First-principles data

## ThFe4P12 (thorium iron phosphide) [Im-3, no. 204]
r2SCAN meta-GGA results
bulk modulus B: 171 GPa

## intermetallic Mg2ZrZn4 [Immm, no. 71]
r2SCAN meta-GGA results
bulk modulus B: 76 GPa

## Li2ScHO2 [P-3m1, no. 164]
r2SCAN meta-GGA results
bulk modulus B: 82 GPa

## Sc4Mg5In [C2/m]
r2SCAN meta-GGA results
bulk modulus B: 53 GPa

## CaRhAsO6 [P-31c, no. 163]
r2SCAN meta-GGA results
bulk modulus B: 122 GPa

## Y3Zr2N4 (yttrium zirconium nitride) [P-3m1, no. 164]
r²SCAN+rVV10 results
bulk modulus B: 153 GPa

## hexagonal Na3Bi [P6_3/mmc, no. 194]
r²SCAN+rVV10 results
bulk modulus B: 20 GPa

## intermetallic NdMn12 [I-4m2, no. 119]
r2SCAN meta-GGA results
bulk modulus B: 65 GPa